First-principles data

triclinic C18H28FeN14O2Se2 (No. 2)
functional: r²SCAN+rVV10
heat of formation: -0.1 eV per atom

monoclinic V4Ba2Te3O18 (No. 15)
functional: HSE06+D3
heat of formation: -2.1 eV per atom

monoclinic Ca4PNBr2 (No. 10)
functional: r2SCAN
heat of formation: -1.7 eV per atom

cubic CrV (No. 221), no spin
functional: r2SCAN
heat of formation: 0.1 eV per atom

rhombohedral MgPb3Se2Te2 (No. 160)
functional: r2SCAN
heat of formation: -0.7 eV per atom

Zr4IrRh3As4 (P-43m)
functional: r2SCAN
heat of formation: -1.1 eV per atom

trigonal TiHf3C2S2 (No. 164), P-3m1 order with 5% unlike pairs
functional: LDA
remark: doubtful: it includes the strain energy of another functional's geometry
heat of formation: -1.6 eV per atom

tetragonal Co4Mn2NbTi (No. 123)
functional: r2SCAN
heat of formation: -0.3 eV per atom